Computed values

When Y10Al4Ge11 (C2/m, #12) is calculated with DFT (r2SCAN), the mean Bader atomic volume of yttrium is 16.6 Å3, the mean Bader atomic volume of aluminum is 17.2 Å3 and the mean Bader atomic volume of germanium is 27.3 Å3.

When KAgCl3 (R-3c, #167) (started as R-3c) is calculated with DFT (LDA), the average DOS within approximately ±0.2 eV of the Fermi level is 0.270 states/eV per atom.

We ran r2SCAN with HSE06 band edges on the Zn_{Pd} defect in Sr2ZnPdO5 (Cmc2_1, #36) (in equilibrium with the phases into which the crystal would decompose) (remark: further charges may be stable) and found that its formation energy at the VBM for charge state 0 is 2.49 eV, its formation energy at the VBM for charge state -1 is 2.93 eV and its formation energy at the VBM for charge state -2 is 3.69 eV.

When Co3Pd (P6_3/mmc, #194) (no spin) is calculated with DFT (PBEsol), the average DOS within approximately ±0.2 eV of the Fermi level is 3.080 states/eV per atom.